Task: estimate the r2SCAN+U result for GaFe$_2$LaCa$_2$O$_8$ [Pm].
Answer: mean net atomic charge of Ca from Bader analysis 1.59 e, mean net atomic charge of La from Bader analysis 2.15 e, mean net atomic charge of Fe from Bader analysis 1.83 e, mean net atomic charge of Ga from Bader analysis 1.98 e and mean net atomic charge of O from Bader analysis -1.37 e